DFT results

Q: What does SevenNet-0 (machine-learned potential) give for YMn2O6 (space group P-31m)?
A: The K0 is 135 GPa.

Q: What does r2SCAN give for Ba2Y2Sc6In2Al2O3 (space group I4/mmm)?
A: The K0 is 49 GPa.

Q: What does r2SCAN give for AgAl4 (space group R-3m)?
A: The K0 is 98 GPa.

Q: What does r2SCAN give for Ba3Ru4O12 (space group Im-3m)?
A: The K0 is 177 GPa.

Q: What does HSE06 give for La3As2Se (space group Immm)?
A: The K0 is 72 GPa.

Task: estimate the SevenNet-l3i5 (machine-learned potential) result for Mg2GeO4 (magnesium orthogermanate) (space group P-3m1).
Answer: K0 108 GPa
Measurements on Mg2GeO4 (olivine, Pnma) find a bulk modulus of 120 GPa (single crystal, 298 K, adiabatic).

Q: What does SevenNet-l3i5 (machine-learned potential) give for NaLiHfTeO6 (space group R3)?
A: The K0 is 62 GPa.

Task: estimate the r2SCAN+rVV10 result for CsSnI3 (space group P4/mbm).
Answer: K0 19 GPa